Simulation summary

Task: estimate the r²SCAN+D4 result for a neutral missing At atom (site 3 of 3) in Li<sub>3</sub>LaAt<sub>6</sub> in C2 (30-atom cell).
Answer: total spin magnetic moment of the cell 1 Bohr magnetons and highest spin moment of any atom 0.314 Bohr magnetons

Q: What does r²SCAN+rVV10 give for Se incorporated on the Ni sublattice in spinel Ni<sub>2</sub>GeO<sub>4</sub> (1 in 8)?
A: The total spin magnetic moment of the cell is 14 Bohr magnetons and the highest spin moment of any atom is 1.687 Bohr magnetons.

Task: estimate the r²SCAN+rVV10 result for In incorporated on the Ge sublattice in Sr<sub>3</sub>Ga<sub>3</sub>Ge<sub>2</sub>TaO<sub>14</sub> in P321 (1 in 4).
Answer: total spin magnetic moment of the cell 1 Bohr magnetons and highest spin moment of any atom 0.326 Bohr magnetons

Q: What does HSE06 give for Hf incorporated on the Gd sublattice (site 1 of 2) in cubic Gd<sub>2</sub>O<sub>3</sub> (1 in 16) (remark: doubtful)?
A: The total spin magnetic moment of the cell is 104.5 Bohr magnetons and the highest spin moment of any atom is 6.839 Bohr magnetons.